CuSnO2 [P4/nmm] was studied in PBE+D3(BJ), where its conventional cell volume (Z = 2) equals 115.4 Å³.